DFT results

Q: What does r2SCAN's bands fitted to HSE06's (with spin-orbit coupling) give for PbCuScTe3 (Cmcm) (temperature: 600, bands: hse06, carriers: electrons, doping: 19)?
A: The band gap of the bands used, in HSE06 with spin-orbit coupling is 0.29 eV.

Task: estimate the r2SCAN's bands fitted to HSE06's (with spin-orbit coupling) result for Cu2InAlSe3S (P1).
Answer: band gap of the bands used, in HSE06 with spin-orbit coupling 1.56 eV

Task: estimate the r2SCAN's bands fitted to HSE06's (with spin-orbit coupling) result for the calcium tin telluride CaSn$_4$Te$_5$ (R-3m, rhombohedral) (temperature: 900, bands: hse06, carriers: electrons, doping: 19).
Answer: band gap of the bands used, in HSE06 with spin-orbit coupling 0.35 eV

Q: What does r2SCAN's bands fitted to HSE06's (with spin-orbit coupling) give for Ca$_3$BO$_3$P (P6$_3$/mmc, hexagonal)?
A: The band gap of the bands used, in HSE06 with spin-orbit coupling is 3.35 eV.

Task: estimate the r2SCAN's bands fitted to HSE06's (with spin-orbit coupling) result for BiSbTe$_3$ (R3m, rhombohedral).
Answer: band gap of the bands used, in HSE06 with spin-orbit coupling 0.07 eV

Q: What does r2SCAN's bands fitted to HSE06's (with spin-orbit coupling) give for Ruddlesden-Popper ZrBa$_2$O$_4$ (I4/mmm, tetragonal)?
A: The band gap of the bands used, in HSE06 with spin-orbit coupling is 4.60 eV.

Task: estimate the r2SCAN's bands fitted to HSE06's (with spin-orbit coupling) result for MgKBO$_3$ (P2$_1$3, cubic).
Answer: band gap of the bands used, in HSE06 with spin-orbit coupling 6.23 eV

Q: What does r2SCAN's bands fitted to HSE06's (with spin-orbit coupling) give for the hafnium selenide HfSe$_2$ (P-3m1, trigonal)?
A: The band gap of the bands used, in HSE06 with spin-orbit coupling is 0.65 eV.

Q: What does r2SCAN's bands fitted to HSE06's (with spin-orbit coupling) give for Al$_2$SbP (I-42d, tetragonal)?
A: The band gap of the bands used, in HSE06 with spin-orbit coupling is 1.64 eV.